When CdZn4Se5 (P3m1) is calculated with r2SCAN shifted to the HSE06 gap, the static index of refraction (electronic only) is 2.46, the high-frequency dielectric constant is 6.07, the n(589 nm) is 2.68, the long-wavelength birefringence is 0.038, the birefringence value (Δn) at λ = 589 nm is 0.060 and the lowest photon energy with direct absorption coefficient α_dir ≥ 1 μm⁻¹ is 2.01 eV.